| Crystal | Symmetry | Case | lab value | Functional | Remark | Result |
|---|---|---|---|---|---|---|
| Y2OSe2 | C2/m | - | - | DFT (r2SCAN) | - | mean atomic volume 24.4 Å³/atom |
| AgBC4PN3 | R3m | - | - | DFT (PBEsol) | - | harmonic mean of the directional hole effective masses 2.135 m_e |
| Ir7Hf4Si6 | Im-3m | - | - | DFT (r2SCAN) | - | mean Bader effective charge Q_B of Hf 1.90 e; mean Bader effective charge Q_B of Ir -1.51 e; mean Bader effective charge Q_B of Si 0.49 e |
| gadolinium sesquioxide (Gd2O3) | C2/m | using the In2O3 cell parameters | - | hybrid DFT (HSE06) | - | net magnetic moment μ 2.80 μB/atom |
| Mg2In | P-1 | - | - | DFT (r2SCAN) | - | In 5s partial density of states at the Fermi level per eV per In atom 0.093; In 5p partial density of states at the Fermi level per eV per In atom 0.48 |
| BaAs2O6 | C2/c | small electron polaron | - | DFT (r2SCAN) | - | polaron binding energy 0.84 eV; level depth from the CBM (E_CBM − E) 2.61 eV; distortion energy E_dist 1.77 eV; hopping barrier 0.48 eV |
| GaAg2Mg | P6_3/mmc | - | - | DFT (r2SCAN) | - | ⟨V_Bader⟩(Mg) 6.8 Å^3; ⟨V_Bader⟩(Ag) 23.8 Å^3; ⟨V_Bader⟩(Ga) 18.8 Å^3 |
| VWPd6 | P-6m2 | - | - | DFT (r2SCAN) | - | V 3d partial density of states at the Fermi level per eV per V atom 1.14; W 5d partial density of states at the Fermi level per eV per W atom 1.08; Pd 4d partial density of states at the Fermi level per eV per Pd atom 0.21 |
| SnIn4La5 | P4/mmm | - | - | DFT (r2SCAN) | elastically unstable | elastic constant C11 42.9 GPa; elastic constant C12 68.1 GPa; elastic constant C13 45.6 GPa; elastic constant C33 57.7 GPa; elastic constant C44 31.4 GPa; elastic constant C66 27.7 GPa |
| ScY3O6 | R-3 | -1% strain applied along the [11-20] axis | - | DFT (r2SCAN) | - | min. optical phonon freq. at Γ (imag. as negative) 107.9 cm-1; direction-averaged optical dielectric constant 3.857; zero-frequency electronic refractive index (directional average) 1.964 |
| molybdic anhydride (MoO3) | Pc | - | MoO3 (Pnma): band gap = 3.1 eV (n-type) | hybrid DFT (HSE06) | - | theoretical energy band gap 2.28 eV |
| FeScC2 | P6_3/mmc | - | - | DFT (r2SCAN) | - | net magnetic moment μ 0.61 μB/atom |
| Zn2CaSi2 | P4/nmm | - | - | DFT (r2SCAN) | - | absorption cross section per unit volume of a small sphere in water from 400 to 700 nm 8.6 μm²/μm³; absorption cross section per unit volume of a small sphere in water from 700 to 1350 nm 6.7 μm²/μm³ |
| Ga2Ir2CoMn2V | P-4m2 | - | - | DFT (r2SCAN) | - | ε_1 at 633 nm 9.9; imaginary part of the dielectric constant at a wavelength of 633 nm 19 |
| Sc3YEr2Tb6 | C2/m | neutral Sc-site vacancy (V(Sc)), Sc-rich environment, lattice site 4h, frac. coords 0 0.17 0.5 | - | DFT (r2SCAN) | Another defect let the crystal relax to a form that is 16 meV per atom lower, so the crystal is unstable at 0 K, and these numbers are for the undistorted form | E_f 1.59 eV |
| ordered Ge0.5Si0.5 | Pmma | - | - | DFT (r2SCAN) | - | maximum phonon frequency 486 cm-1; average phonon frequency 263 cm-1; Debye temperature θ_D from the average phonon frequency 505 K; maximum phonon gap width Δω_max 15 cm-1; zero-point energy 48.9 meV/atom; c_v at 298 K 0.425 J/g·K |
| AlBiTeCl4 | I-4 | - | - | r2SCAN shifted to the HSE06 gap + spin-orbit coupling | - | long-wavelength index of refraction 2.23; electronic dielectric constant 4.98; n at 589 nm 2.47; zero-frequency electronic birefringence Δn(0) 0.028; birefringence value (Δn) at λ = 589 nm 0.049; energy at which direct absorption first reaches 1 per micrometre 2.27 eV |
| ordered Sc2Se0.5S2.5 | C2/m | Sc self-interstitial (Sc(i)), at the defect's most favorable μ limit | - | r2SCAN with HSE06 band edges | further charges may be stable; Its formation energy is below zero at every Fermi level, so either the crystal takes up this defect in bulk, or a competing phase that would limit it isn't listed | formation energy ΔE_f with the Fermi level at the center of the bandgap -3.78 eV |
| P6_3/mmc Ti3Al (10-10) contact on F-43m InAs (110) | - | - | - | r2SCAN+rVV10 with HSE06 band edges | this method failed a lab check: a barrier's change between two metals on one substrate | n-type barrier height -0.39 eV; p-type barrier height 0.68 eV |
| V2CsO5 | P2_1/c | - | - | r2SCAN+U | - | mean Bader effective charge Q_B of Cs 0.91 e; mean Bader effective charge Q_B of V 2.21 e; mean Bader effective charge Q_B of O -1.06 e |
| AgHf2TeO8 | Cmmm | - | - | DFT (r2SCAN) | - | root-mean-square displacement of silver atoms along a at 298 K 0.067 angstrom; Ag rms displacement from equilibrium along b, ⟨u_b²⟩^(1/2), at 298 K 0.102 angstrom; root-mean-square displacement of silver along the c axis at 298 K 0.059 angstrom; root-mean-square displacement of hafnium atoms along a at 298 K 0.077 angstrom; Hf rms displacement from equilibrium along b, ⟨u_b²⟩^(1/2), at 298 K 0.056 angstrom; root-mean-square displacement of hafnium along the c axis at 298 K 0.056 angstrom |
| CuPbO2Cl | Cmcm | - | - | DFT (r2SCAN) | - | formation energy relative to the convex hull 23 meV/atom; cohesive energy per atom 3.77 eV per atom; density ρ 6.28 g/cc; ΔH_f (incl. SOC) -0.961 eV per atom |
| CaAs2P | P-1 | - | - | r2SCAN+rVV10 | - | E_f -0.69 eV per atom |
| ordered Ba0.5Ca0.5SnO3 | P4/mmm | - | - | DFT (r2SCAN) | - | mean atomic volume 13.6 Å³/atom |
| ZrNb3O6 | R-3 | - | - | DFT (r2SCAN) | - | mean atomic volume 14.1 Å³/atom |
| C12H10MnN2O6 | C2/c | - | - | r2SCAN+rVV10 | - | B/G ratio 1.93; compressional wave velocity 4.58 km s⁻¹; v_t 2.54 km s⁻¹; mean sound velocity v_m 2.83 km s⁻¹; Debye temperature (Θ_D) 403 K; glass limit of κ_lat 1.2 W/m-K |
| Sn2InBi3Se8 | C2/m | In-on-Bi antisite defect (In(Bi)), 2a site (0, 0, 0), most favorable growth conditions for the defect | - | r2SCAN+rVV10 with HSE06 band edges | further charges may be stable | formation energy ΔE_f with the Fermi level at the center of the bandgap 0.07 eV |
| MnMgBi2O6 | C2/c | - | - | r2SCAN+U | - | modulus of rigidity 73 GPa; Young's modulus (Y) 183 GPa |
| CuNiHfSi2 | I-4m2 | - | - | DFT (r2SCAN) | - | ⟨V_Bader⟩(Hf) 13.7 Å^3; ⟨V_Bader⟩(Ni) 12.8 Å^3; ⟨V_Bader⟩(Cu) 12.2 Å^3; ⟨V_Bader⟩(Si) 14.7 Å^3 |
| CeI4O12 | P4_2/n | - | - | r2SCAN+rVV10 shifted to the HSE06 gap | - | energy at which direct absorption first reaches 1 per micrometre 3.20 eV; theoretical optical absorption onset relative to E_g 0.06 eV; energy at which direct absorption first reaches 10 per micrometre 3.33 eV; direct absorption coefficient at 589 nm 0.00 per μm; ideal solar conversion efficiency of a 0.5 micron thick PV cell without phonon-assisted absorption 2.8 % |
| film of Zr6FeAl2 on BeTe (110) | - | - | - | r2SCAN with HSE06 band edges | this method failed its lab check | n-type barrier height 1.42 eV; p-type barrier height 0.99 eV |
| Fe2TiV3(PO4)6 | P1 | - | - | r2SCAN+U | - | mean atomic volume 12.1 Å³/atom |